{"formula": "LaRh₂Bi", "sg": "Pnma", "xc": "r²SCAN", "conventional cell volume (16 atoms) [Å³]": 346.2}
{"formula": "YMn₂Sb₂", "sg": "P3̄m1", "xc": "PET-OMat-S (machine-learned potential)", "conventional cell volume (5 atoms) [Å³]": 122.0}
{"formula": "Mg₇Pt₈Zn₂Ge₈", "sg": "R3m", "xc": "r²SCAN", "conventional cell volume (hexagonal axes, 75 atoms) [Å³]": 1341}
{"formula": "YSn₃", "sg": "I4/mmm", "xc": "r²SCAN", "conventional cell volume (Z = 8) [Å³]": 852.3}
{"formula": "Cs2GeF2Cl4", "sg": "I4/mmm", "xc": "PBEsol", "conventional cell volume (Z = 2) [Å³]": 497.7, "volume per atom [Å³]": 27.65}
{"formula": "Mg₆Ga₃SiGe₂", "sg": "C2", "xc": "r²SCAN", "conventional cell volume [Å³]": 468.3, "number of atoms in the cell": 24}
{"formula": "In3GaTeSe2S", "sg": "P2/m", "xc": "HSE06+D3", "conventional cell volume (16 atoms) [Å³]": 472.5}
{"formula": "Cd₂Zn₅S₄Se₃", "sg": "R3m", "xc": "PET-OMAD-S (machine-learned potential)", "conventional cell volume (hexagonal axes, 42 atoms) [Å³]": 926.6}
{"formula": "LaYTa₂O₈", "sg": "P2", "xc": "PBE", "conventional cell volume (Z = 1) [Å³]": 160.3}
{"formula": "Mo3W", "sg": "Pm-3n", "xc": "EAM (force field)", "conventional cell volume (8 atoms) [Å³]": 131.4}
{"formula": "iron trigallide (FeGa₃)", "sg": "P4₂/mnm", "xc": "PBEsol", "conventional cell volume [Å³]": 249.3, "number of atoms in the cell": 16}
{"formula": "lead zirconate (PbZrO₃)", "sg": "Amm2", "xc": "PBEsol", "conventional cell volume [Å³]": 144.8, "number of formula units Z": 2}
{"formula": "Co₂PtPd₂Si₅", "sg": "P4mm", "xc": "PET-OMat-S (machine-learned potential)", "conventional cell volume [Å³]": 129.1, "number of formula units Z": 1, "volume per atom [Å³]": 12.91}
{"formula": "HfSSe", "sg": "P3̄m1", "xc": "optB88-vdW", "conventional cell volume [Å³]": 145.3, "number of formula units Z": 2, "volume per atom [Å³]": 24.21}
{"formula": "MgH₂F₄", "sg": "Fdd2", "xc": "r2SCAN+rVV10", "conventional cell volume (56 atoms) [Å³]": 486.6}
{"formula": "BeZn₃S₄", "sg": "P4̄3m", "xc": "PBEsol+D3(BJ)", "conventional cell volume [Å³]": 139.2, "number of formula units Z": 1, "volume per atom [Å³]": 17.40}
{"formula": "U₂MoWN₈", "sg": "I4/mmm", "xc": "HSE06", "conventional cell volume (24 atoms) [Å³]": 256.2}
{"formula": "ZrCo₃Ga₂", "sg": "P3̄m1", "xc": "r²SCAN", "conventional cell volume (12 atoms) [Å³]": 158.8}
{"formula": "ZrCuAuZn", "sg": "F4̄3m", "xc": "MACE-MPA-0 (machine-learned potential)", "conventional cell volume (Z = 4) [Å³]": 269.0, "volume per atom [Å³]": 16.81}
{"formula": "LaCoO₂Te", "sg": "Pmm2", "xc": "PBE", "conventional cell volume (5 atoms) [Å³]": 95.76}
{"formula": "Ca₂ZrTaN₄", "sg": "P2/m", "xc": "r²SCAN", "conventional cell volume [Å³]": 100.7, "number of formula units Z": 1}
{"formula": "zinc-blende aluminum nitride", "xc": "PBEsol", "conventional cell volume [Å³]": 83.89, "number of atoms in the cell": 8, "volume per atom [Å³]": 10.49}
{"formula": "Ga2AlPSb2", "sg": "P3m1", "xc": "PBEsol", "conventional cell volume (Z = 1) [Å³]": 155.6, "volume per atom [Å³]": 25.93}
{"formula": "Ca4Cu3Ga", "sg": "Amm2", "xc": "PBEsol", "conventional cell volume [Å³]": 376.5, "number of formula units Z": 2}